DFT results

compound & symmetry & method & result \\
\hline
HfZrCu$_2$GeSi & I4mm, tetragonal & r2SCAN meta-GGA & unit cell volume 188.8 Å³; number of formula units Z 2 \\
CdHgZnSe$_3$ & Cm, monoclinic & r2SCAN meta-GGA & unit cell volume 322.1 Å³; number of atoms in the cell 12 \\
Ga2AsTe & R-3m & GGA-PBEsol & unit cell volume (hexagonal axes, 12 atoms) 255.4 Å³ \\
Eu$_2$IrCu$_3$ & R$\bar{3}$m, rhombohedral & r2SCAN meta-GGA & unit-cell volume (hexagonal axes, 18 atoms) 314.5 Å³ \\
Nb$_3$IrPt$_2$ & P4/mmm, tetragonal & MS0 & volume of the unit cell 94.26 Å³; number of formula units Z 1; volume per atom 15.71 Å³ \\
WZnAl$_2$ & I4/mmm, tetragonal & MS-PBEl & unit cell volume 117.4 Å³; number of formula units Z 2 \\
ScB3N4 & Pmm2 & PBE+D3(BJ) & unit-cell volume 84.98 Å³; number of atoms in the cell 8 \\
Cd$_2$STe & Pmc2$_1$, orthorhombic & vdW-DF3-opt2 & cell volume (8 atoms) 240.6 Å³ \\
In$_2$PSb & P$\bar{4}$m2, tetragonal & PBE+D3 & unit-cell volume 120.9 Å³; number of formula units Z 1; volume per atom 30.22 Å³ \\
MgCdZn$_4$Se$_6$ & P3m1, trigonal & GGA-PBEsol & volume of the unit cell 287.6 Å³; number of atoms in the cell 12; volume per atom 23.97 Å³ \\
Cu3Mn3O8 & P4332 & r2SCAN+U & unit cell volume (56 atoms) 571.2 Å³ \\
Zn4GeSTe4 & I4mm & GGA-PBEsol & conventional cell volume 459.2 Å³; number of formula units Z 2; volume per atom 22.96 Å³ \\
Cs$_2$SBr$_6$ & Fm$\bar{3}$m, cubic & r2SCAN+rVV10 & unit cell volume (Z = 4) 1183 Å³ \\
RhAu$_7$ & Fm$\bar{3}$m, cubic & r2SCAN meta-GGA & conventional cell volume 544.6 Å³; number of atoms in the cell 32 \\
HfNi$_2$Si$_2$ & I4/mmm, tetragonal & RPBE & cell volume (10 atoms) 139.2 Å³; volume per atom 13.92 Å³ \\
Ca3GeO5 & I4/mcm & r2SCAN meta-GGA & cell volume V 461.8 Å³; number of atoms in the cell 36; volume per atom 12.83 Å³ \\
In$_5$PAs$_4$ & R3m, rhombohedral & PET-OMAD-S (machine-learned potential) & volume of the unit cell (hexagonal axes, 30 atoms) 830.1 Å³ \\
Ni3Fe3Cu2 & Cmmm & HSE06 hybrid DFT & unit-cell volume (Z = 2) 190.7 Å³ \\
CaZnOS & P63mc & HSE06 hybrid DFT & unit cell volume (8 atoms) 139.6 Å³ \\
CaCuSF & P4/nmm & r2SCAN meta-GGA & volume of the conventional unit cell 119.7 Å³; number of formula units Z 2 \\
InGaSb$_2$ & P2/m, monoclinic & r2SCAN meta-GGA & volume of the unit cell 106.1 Å³; number of formula units Z 1 \\
Ni5Zn2As & I4/mmm & r2SCAN meta-GGA & conventional cell volume (16 atoms) 182.3 Å³; volume per atom 11.39 Å³ \\
Ge2SnS2Te & Cm & HSE06 hybrid DFT & unit cell volume (12 atoms) 295.9 Å³ \\
MgSc$_3$Au$_2$ & P4/mmm, tetragonal & r2SCAN meta-GGA & unit cell volume (Z = 1) 123.5 Å³ \\